DFT results

RbLaW2O8 (C2/m), electrons / HSE06 + spin-orbit coupling (remark: The electrons are so heavy that they may hop rather than move in bands, which the calculation assumes) / peak relaxation-time-normalized power factor at 300 K 3.4 ×10¹⁰ W/(m K² s) / peak relaxation-time-normalized power factor at 600 K 2.8 ×10¹⁰ W/(m K² s) / peak relaxation-time-normalized power factor at 900 K 3.3 ×10¹⁰ W/(m K² s)
Y<sub>2</sub>Se<sub>3</sub>O<sub>9</sub> (P-1) / DFT (r2SCAN) / energy above hull (E<sub>hull</sub>) 0.0 meV/atom / E<sub>coh</sub> per atom 5.00 eV atom⁻¹ / density 4.33 g/cc
ordered Na<sub>0.6</sub>Li<sub>0.4</sub>I (Imm2) / DFT (r2SCAN) / calculated direct gap E<sub>g</sub>,dir 4.045 eV
Ca2Zn5Ga3 (Ibam) / DFT (r2SCAN) / elastic stiffness constant C<sub>11</sub> 106 GPa / elastic stiffness constant C<sub>12</sub> 53.2 GPa / elastic stiffness constant C<sub>13</sub> 52.4 GPa / elastic stiffness constant C<sub>22</sub> 99.6 GPa / elastic stiffness constant C<sub>23</sub> 39.2 GPa / elastic stiffness constant C<sub>33</sub> 99.4 GPa
ordered Hf<sub>0.5</sub>Ti<sub>0.5</sub>Mo (Fm-3m) / hybrid DFT (HSE06) / density of states within about 0.2 eV of the Fermi energy 1.217 states/eV per atom / mean Fermi velocity ⟨v<sub>F</sub>⟩ 5.411 10⁵ m/s
Pnma BaCO3(001) on P63/mmc MoTe2(0001) / r²SCAN+rVV10 / W<sub>sep</sub> 0.257 J/m2 / shortest interfacial contact distance 3.44 Å / interfacial dipole -0.436 eV
AgAu<sub>2</sub>PdCa<sub>4</sub>(11-20) slab (R-3m), 7.6 Å film / DFT-PBEsol / calculated VBM–CBM gap 0.00 eV
CsIrS2 (P-3m1) / AM05 / calculated VBM–CBM gap 1.21 eV